First-principles data

We ran r2SCAN, with independent particles on Ni7Zn6Ge2 [Fd-3m] and found that its film's extinction coefficient k at 248 nm is 2.32 and its film's refractive index n at 248 nm is 1.98. When TiNbO4 [C2/m] is calculated with r2SCAN+U with the gap of HSE06, with independent particles, the film's extinction coefficient k at 248 nm is 1.47 and the film's refractive index n at 248 nm is 2.95.